DFT results

* GaP–Al₀.₈₇₅Ga₀.₁₂₅P heterointerface on GaP(001): HSE06 + spin-orbit coupling barrier height for electrons going from GaP to Al₀.₈₇₅Ga₀.₁₂₅P -0.534 eV, barrier height for holes going from GaP to Al₀.₈₇₅Ga₀.₁₂₅P 0.519 eV, computed energy gap of GaP 2.218 eV, computed energy gap of Al₀.₈₇₅Ga₀.₁₂₅P 2.203 eV
* Mn₂CdSi in P4/mmm: HSE (remark: doubtful; without LO-TO splitting) highest-frequency Γ mode without LO–TO splitting 232 cm⁻¹
* PtCu₁₄Au in Amm2: r²SCAN mean atoms-in-molecules (AIM) charge on Pt -0.62 e, mean atoms-in-molecules (AIM) charge on Cu 0.08 e, mean atoms-in-molecules (AIM) charge on Au -0.45 e
* LaAg(CO₃)₂ in C2/c, hole-type charge carriers: r2SCAN + spin-orbit coupling (remark: The holes are so heavy that they may hop rather than move in bands, which the calculation assumes) S at carrier concentration 1e+18 cm⁻³ and T = 600 K 835 μV K⁻¹, S at carrier concentration 1e+19 cm⁻³ and T = 600 K 637 μV K⁻¹, S at carrier concentration 1e+20 cm⁻³ and T = 600 K 438 μV K⁻¹, S at carrier concentration 1e+21 cm⁻³ and T = 600 K 235 μV K⁻¹